First-principles data

Calculations on BaTeH6 [C2] with WC yield a unit cell volume (Z = 2) of 214.7 Å³.
With PET-MAD-S 1.6+D3(BJ) (machine-learned potential), we obtain for SnSiC2 [P3m1] a unit cell volume of 156.5 Å³ and a number of formula units Z of 3.
Calculations on PdKRb2Cl5F [Cm] with HSE06 yield a volume of the conventional unit cell of 560.8 Å³ and a number of formula units Z of 2.
Calculations on Zn2Hg2SeTe3 [P-4m2] with PBE0 yield a unit-cell volume of 242.9 Å³ and a number of formula units Z of 1.
Calculations on Si2GeSn [P3m1] with PET-MAD-S 1.6 (machine-learned potential) yield a volume of the unit cell (8 atoms) of 191.8 Å³ and a volume per atom of 23.97 Å³.
With HSE06+D3, we obtain for 2H-SnS2 [P-3m1] a volume of the unit cell (3 atoms) of 65.34 Å³.
With r2SCAN+rVV10, we obtain for Tl4ScCl7 [C2/m] a cell volume V of 704.9 Å³ and a number of atoms in the cell of 24.
With PBE, we obtain for 2H-AlAuO2 [P63/mmc] a unit cell volume (Z = 2) of 91.84 Å³.
Calculations on La3Ni2TaO9 [P21/c] with r2SCAN+U yield a unit-cell volume (60 atoms) of 756.6 Å³.
With PET-OMat-S (machine-learned potential), we obtain for BiIn2Ni2Pd2Sb [Pm] a cell volume V of 158.5 Å³, a number of atoms in the cell of 8 and a volume per atom of 19.81 Å³.
With r2SCAN, we obtain for Pt6MgSb [P4/mmm] a cell volume V (Z = 1) of 126.6 Å³.
With revPBE+D3, we obtain for witherite (BaCO3) [Pnma] a volume of the unit cell of 310.4 Å³ and a number of atoms in the cell of 20.
With r2SCAN, we obtain for ZnRh5Mg2B2 [P4/mbm] a unit-cell volume (20 atoms) of 253.0 Å³.
With r2SCAN+U, we obtain for BaTbMn2O5 [P4/nmm] a unit cell volume (Z = 2) of 236.3 Å³ and a volume per atom of 13.13 Å³.
Calculations on Ge2N2O [Imm2] with PBEsol yield a cell volume (10 atoms) of 138.3 Å³ and a volume per atom of 13.83 Å³.
With r2SCAN, we obtain for MoNbAs4 [P2/m] a cell volume (12 atoms) of 211.1 Å³.
Calculations on In3AgAs2S2 [P-4m2] with PBEsol yield a unit cell volume of 208.0 Å³ and a number of atoms in the cell of 8.
With r2SCAN+D3(BJ), we obtain for HgBr2 [R-3m] a volume of the conventional unit cell (hexagonal axes) of 268.6 Å³ and a number of formula units Z of 3.
Calculations on GaNi3 [Pm-3m] with PBEsol yield a unit cell volume of 43.96 Å³, a number of atoms in the cell of 4 and a volume per atom of 10.99 Å³.
Calculations on Co3Ga2Ge2 [R-3m] with r2SCAN yield a unit cell volume (hexagonal axes, 21 atoms) of 268.8 Å³ and a volume per atom of 12.80 Å³.
Calculations on SnSi2Ge4C [Pm] with HSE06 yield a cell volume V of 161.3 Å³ and a number of formula units Z of 1.
Calculations on Cd2Zr [I4/mmm] with PET-OMAD-S (machine-learned potential) yield a cell volume (6 atoms) of 121.9 Å³.
Calculations on AlAu4Ti [Cmmm] with MACE-MPA-0 (machine-learned potential) yield a cell volume V of 202.8 Å³ and a number of atoms in the cell of 12.
Calculations on W2HfO8 [C2/m] with r2SCAN+rVV10 yield a unit cell volume (22 atoms) of 312.2 Å³.
With r2SCAN, we obtain for KGeO(PO4) [Pna21] a volume of the unit cell (64 atoms) of 801.3 Å³.
Calculations on cubic double perovskite MoCaBa2O6 with r2SCAN yield a conventional cell volume of 593.2 Å³, a number of atoms in the cell of 40 and a volume per atom of 14.83 Å³.
Calculations on K3Na3NO2Br5 [Cm] with r2SCAN yield a volume of the conventional unit cell (28 atoms) of 746.5 Å³ and a volume per atom of 26.66 Å³.
Calculations on Sn2Cd2As3Sb [C2] with PBEsol yield a cell volume V of 470.8 Å³ and a number of formula units Z of 2.
Calculations on CrCuO4 [Imma] with r2SCAN+U+rVV10 yield a conventional cell volume (Z = 4) of 279.4 Å³ and a volume per atom of 11.64 Å³.
With SG4, we obtain for InLa [Cmcm] a unit cell volume (8 atoms) of 253.6 Å³.
Calculations on ZrZnN2 [I41/amd] with r2SCAN yield a volume of the unit cell (Z = 4) of 185.6 Å³.
With r2SCAN, we obtain for SnIn2GeO7 [Cm] a cell volume of 304.7 Å³ and a number of formula units Z of 2.